## GeN5NbY2 (Cmc21)
r²SCAN+SOC results
remark: The undoped crystal's own electrons and holes change the coefficient by 10 μV/K or more up to 10¹⁸ per cm³ at 600 K and up to 10¹⁹ at 900 K, and the second set's often at heavier doping and lower temperature too. Those values, of which some even have their sign reversed, hang on the gap, and on giving electrons and holes the same relaxation time. r2SCAN usually makes a gap too narrow. HSE06 gives these bands a gap of 1.09 eV
undoped Seebeck coefficient (c, 300 K): 246 μV/K
undoped Seebeck coefficient (c, 600 K): 67 μV/K

## Pb4(CO3)I6·H2O (P21/m)
r²SCAN+rVV10 results
energy of formation: -1.00 eV per atom

## Cs2NaSe4Ta (Fddd)
r²SCAN+rVV10 results
energy above hull: 27 meV/atom
cohesive energy: 4.03 eV/atom
density: 4.36 g/cm³
formation energy with spin-orbit coupling: -1.298 eV/atom

## Na3O2Tl (Pnma), conduction-band electrons
HSE06+SOC results
Seebeck coefficient at 300 K (doping 1e+18 per cm³): -522 μV/K
Seebeck coefficient at 300 K (doping 1e+19 per cm³): -325 μV/K
Seebeck coefficient at 300 K (doping 1e+20 per cm³): -144 μV/K
Seebeck coefficient at 300 K (doping 1e+21 per cm³): -27 μV/K